With GGA-PBEsol, we obtain for CoPd2Al3 (space group P4/mmm, No. 123) an atomic volume of 13.2 Å^3/atom. With r²SCAN, we obtain for Hf5Ga3 (space group P63/mcm, No. 193) an electric field gradient (EFG) V_zz at gallium nuclei of 5.67 ×10²¹ V/m², a quadrupole asymmetry parameter for gallium of 0.09, an unsigned quadrupole coupling constant (QCC) of Ga of 23.4 MHz and a highest-frequency Ga NQR line of 11.7 MHz. With r2SCAN with HSE06 band edges, we obtain for Co_{Ge} in Ca2Ge3O8 (space group C2/m, No. 12) (at (0, 0, 0), Wyckoff 2a) a FWHM at 300 K of the luminescence from hole capture by a centre of charge -1 of 0.57 eV. With r²SCAN, we obtain for Ti5S4 (space group I4/m) a superconducting gap parameter Δ of 1.4 meV, a superconducting gap spread of 41 %, a λ_L of 110 nm, a superconducting coherence length of 15 nm, a renormalized Sommerfeld coefficient γ_0(1 + λ_ep) of 37 mJ/(K² mol of formula units) and an electronic density of states N(E_F) for both spin directions of 0.98 per eV per atom. With GGA-PBEsol, we obtain for Ni_{Pd} in La6Rh4Pd (space group I-42m, No. 121) (1 in every 4 substituted) a ΔE_sub of 0.81 eV. Calculations on HfRuIrGa (space group F-43m) (at 600 K) with r²SCAN yield a 50% quantile of the κ_L-weighted phonon frequency distribution of 90 cm-1 and a 90% quantile of the κ_L-weighted phonon frequency distribution of 169 cm-1. Calculations on CuCdPdO4 (space group Imma) with HSE yield a theoretical smallest direct gap of 2.24 eV. With r²SCAN, we obtain for orthorhombic cobalt diselenide a one-dimensional rms displacement of Co atoms at 0 K of 0.040 Å and a one-dimensional rms displacement of Se atoms at 0 K of 0.038 Å. Calculations on CrB-type nickel monoboride with r²SCAN yield a density of states at the Fermi level of 0.26 per eV per atom. With HSE, we obtain for AuAlS2 (space group P3m1, No. 156) a theoretical VBM–CBM gap of 2.19 eV. With r2SCAN+rVV10, we obtain for PbSb2O6-type CaSb2O6 (space group P-31m) a r2SCAN-BTE κ_l ∥ a at 300 K of 17.35 W/mK, a κ_L along b at 300 K (r2SCAN, phonon BTE) of 17.35 W/mK, a lattice thermal conductivity along the c axis at 300 K (BTE, r2SCAN) of 6.67 W/mK, a phonon mean-free-path at a normalised accumulated thermal conductivity of 0.5 at 300 K (Peierls–Boltzmann equation, r²SCAN) of 46.2 nm, a direction-averaged phonon thermal conductivity of the isotopically pure crystal at 300 K from the Boltzmann transport equation with r2SCAN of 13.95 W/mK and a four-phonon contribution to the total scattering rate of heat-carrying phonons at 300 K (BTE, r2SCAN) of 3.8 %. With r²SCAN, we obtain for Zr3TiC2Se2 (space group P3m1) an elastic shear modulus of 112 GPa, an elastic modulus (E) of 273 GPa, a Poisson's ratio σ of 0.22, a volumetric mass density of 6.64 g/cc, a B of 160 GPa and a universal anisotropy index (5G_V/G_R + K_V/K_R − 6) of 0.08. With r2SCAN+rVV10, we obtain for amorphous Ge43As17Se40 (remark: a learned potential made the glass) a mean Born charge of As of -0.45 e, a mean Born charge of Ge of 1.93 e and a mean Born charge of Se of -1.92 e. Calculations on Zr3O (space group R-3c, No. 167) with r²SCAN yield a formation energy from the elements of -1.52 eV per atom. With Boltzmann equation in PET-MAD, on a structure that the potential relaxed and DFT didn't, we obtain for In6WO12 (space group R-3, No. 148) (temperature: 300) a mean lattice thermal conductivity κ_L at 300 K (BTE, machine learning potential) of 3.00 W/mK, a κ_L along the highest-κ_L direction (BTE, MLIP, 300 K) of 3.90 W/mK, a lattice thermal conductivity along the least conductive direction at 300 K (BTE, machine-learned potential) of 2.56 W/mK, a max-to-min anisotropy ratio of the phonon thermal conductivity at 300 K from BTE calculations with a machine-learned force field of 1.52, an average isotopically pure lattice thermal conductivity at 300 K (BTE, machine-learning potential) of 3.01 W/mK and an average phonon broadening relative to mode frequency at 300 K from the BTE with a machine-learning force field of 3.93 %. Calculations on the XPS Sc 2p signal of Sc11Ge10 (space group I4/mmm, No. 139) (reference: scandium, in space group 194) with r²SCAN yield a core-level binding energy referenced to the Fermi level of 398.71 eV, a core-level shift of 0.41 eV, an initial-state contribution to the core-level shift of 0.28 eV and a screening correction to the initial-state core-level shift of 0.13 eV. Calculations on 2H-niobium disulfide (space group P63/mmc, No. 194) (+2.25% biaxial strain parallel to (0001), zero out-of-plane strain) with r2SCAN+D3(BJ) yield a D(E) averaged from about 0.2 eV below to about 0.2 eV above E_F of 0.980 states/eV per atom, a strain energy per atom of 14.28 meV/atom and a mean in-plane stress (negative in compression) of 5.309 GPa. Calculations on Sc_{i} in CuScS2 (space group P3m1, No. 156) with r2SCAN with HSE06 band edges (remark: further charges may be stable) yield a FWHM at 300 K of the luminescence from hole capture by a centre of charge +2 of 0.30 eV. Calculations on MnNi3 (space group R-3m, No. 166) with r²SCAN yield an elastic shear modulus of 91.2 GPa, an elastic modulus (E) of 235 GPa, a Poisson's ratio σ of 0.29, a volumetric mass density of 8.58 g/cc, a B of 187 GPa and a universal anisotropy index (5G_V/G_R + K_V/K_R − 6) of 0.37. With r²SCAN, we obtain for LaRh2Zn4 (space group P42/mnm) an Im ε_inter at ħω = 0.5 eV of 32, an Im ε_inter at ħω = 0.75 eV of 39, an Im ε_inter at ħω = 1 eV of 44, an Im ε_inter at ħω = 1.25 eV of 36, an Im ε_inter at ħω = 1.5 eV of 27 and an Im ε_inter at ħω = 2 eV of 21. Calculations on P4S5 (tetraphosphorus pentasulfide) (space group P21, No. 4) with r²SCAN yield a bulk elastic modulus of 6 GPa. With r2SCAN+U shifted to the HSE06 gap, we obtain for V4O3F9 (space group P1) a real part of the refractive index at 589 nm with the electric field 48° off the a axis of 1.71, a real part of the refractive index at 589 nm with the electric field 42° off the a axis of 1.97 and a n(589 nm) at 35° from c of 2.38. Calculations on BaTa2O6 (barium metatantalate) (space group Fm-3m, No. 225) with TASK yield a TASK-calculated energy separation between the lowest direct gap and the fundamental gap of 0.00 eV. Calculations on the (N_{O}–Al_{Si}) defect complex in ZrSiO4 (zirconium silicate) (space group I41/amd, No. 141) with HSE (remark: Al_Si–N_O(+6) has rearranged away from the named sites; Al_Si–N_O(+6) may not be converged) yield a metastable trap level E_t − E_v (+6/+5) of 1.58 eV and a metastable trap depth E_c − E_t (+6/+5) of 4.87 eV.